Computed values

* sodium pentasulfide (space group Pnma): DFT (r2SCAN) vibrational free energy (50 K) 36 meV/atom, vibrational free energy (100 K) 32 meV/atom, vibrational free energy (200 K) 13 meV/atom, vibrational free energy (298 K) -16 meV/atom, vibrational free energy (600 K) -147 meV/atom, vibrational free energy (1000 K) -379 meV/atom
* CoAgF4 (space group C2/m): r2SCAN+U largest spin moment within a sphere 3.04 μB
* Ga2Au2Sr (space group P4/nmm): DFT (r2SCAN) states at the Fermi level 0.41 per eV per atom
* Ba3Nb2TiO9 (space group P-3m1), at 5 GPa: DFT (r2SCAN) density of states within about 0.4 eV of the Fermi level 0.231 states/eV per atom
* V2PuTlO8 (space group C2/m): r2SCAN+U net moment 0.25 μB per atom
* Sr2Ga2S5 (space group Pbca): DFT (r2SCAN) electrons per atom (filled shells, Ga 4s) 1.0, band centre from the valence band top (filled shells, Ga 4s) -7.41 eV, electrons per atom (filled shells, Ga 4p) 1.7, electrons per atom (filled shells, S 3p) 5.0, band centre from the valence band top (filled shells, S 3p) -1.86 eV
* delafossite CoPdO2 (space group R-3m), at 5 GPa: r2SCAN+rVV10 volume 9.9 Å³ per atom
* InMg2KSe2S2 (space group Fmm2): DFT (r2SCAN) energy of formation -1.26 eV per atom
* TlLuS2 (space group P63/mmc): r2SCAN+rVV10 mean Bader basin volume (Tl) 28.5 Å³, mean Bader basin volume (Lu) 13.7 Å³, mean Bader basin volume (S) 27.9 Å³
* InBa2O3F (space group P4/nmm), In_Ba center, multiplicity 2, Wyckoff letter c, fractional position 0.25, 0.25, 0.38: hybrid DFT (HSE06) transition level above valence band (+1/-1) 2.24 eV, transition level below conduction band (+1/-1) 1.39 eV
* orthorhombic Cr3C2 (001)/orthorhombic La2TiO5 (100): r2SCAN+rVV10 shortest distance across 1.78 Å, interface dipole 2.15 eV
* Zn3NiHf4 (space group P4/mmm): DFT (r2SCAN) log moment slope with log volume 2.67, hydrostatic bulk modulus 130 GPa
* Sn2SeS (space group Pmn21): hybrid DFT (HSE06) electronic permittivity 13.2, refractive index 3.64, birefringence 0.253, reflectance below the gap 0.323, electronic polarisability 19.9 Å³ per formula unit
* Be23CrO24 (space group P3m1): r2SCAN+U energy of formation -2.93 eV per atom
* Na2C6O4Br2·4H2O (space group P-1), electrons as charge carriers: HSE06+SOC (remark: The electrons are so heavy that they may hop rather than move in bands, which the calculation assumes) Seebeck coefficient at 300 K (doping 1e+18 per cm³) -699 μV/K, Seebeck coefficient at 300 K (doping 1e+19 per cm³) -500 μV/K, Seebeck coefficient at 300 K (doping 1e+20 per cm³) -301 μV/K, Seebeck coefficient at 300 K (doping 1e+21 per cm³) -95 μV/K
* ordered Hf0.25Zr0.75SeTe (space group Cm), Sb_Te center (site 4 of 4), 25% Sb-doped: rMS-RPBEl density of states within about 0.4 eV of the Fermi level 0.325 states/eV per atom
* ScTbGe (space group I4/mmm): DFT (r2SCAN) energy of formation -0.85 eV per atom
* Zn3Ti5 (space group P4/mmm): DFT (r2SCAN) reflectance (450 nm) 54 %, reflectance (550 nm) 55 %, reflectance (633 nm) 60 %, reflectance (650 nm) 60 %
* scheelite-type lanthanum arsenate, N_O center: r2SCAN with HSE06 band edges emission width at 300 K (electron capture at charge 0) 0.70 eV
* In2ZnAg2S5 (space group Cm), electrons as charge carriers: HSE06+SOC Seebeck coefficient at 600 K (doping 1e+18 per cm³) -362 μV/K, Seebeck coefficient at 600 K (doping 1e+19 per cm³) -178 μV/K, Seebeck coefficient at 600 K (doping 1e+20 per cm³) -57 μV/K
* luzonite-type InGa3P4 (space group P-43m), Ni on Ga's site, in the growth that favours it most: r2SCAN with HSE06 band edges formation energy with Fermi level at valence band top (charge +2) 2.33 eV, formation energy with Fermi level at valence band top (charge +1) 1.96 eV, formation energy with Fermi level at valence band top (charge 0) 1.86 eV, formation energy with Fermi level at valence band top (charge -1) 2.35 eV, formation energy with Fermi level at valence band top (charge -2) 3.87 eV, formation energy with Fermi level at valence band top (charge -3) 5.99 eV
* strontium aluminate (space group P63): DFT (r2SCAN) mean linear thermal expansion (100 K) 2.4 ppm/K, mean linear thermal expansion (200 K) 4.3 ppm/K, mean linear thermal expansion (300 K) 5.5 ppm/K, mean linear thermal expansion (400 K) 6.2 ppm/K, mean linear thermal expansion (500 K) 6.7 ppm/K, mean linear thermal expansion (700 K) 7.1 ppm/K
* Na (110) deposited on C40-type TaSi2 (0001): r2SCAN+rVV10 work of separation 1.09 J/m², work of adhesion (at most twice the metal's surface energy) 0.53 J/m², contact angle 0 degrees, spacing 2.58 Å
* NbHfYO6 (space group P-31c), at the lattice parameters of LaHfNbO6: DFT-PBEsol (remark: without LO-TO splitting) top optical phonon 667 cm⁻¹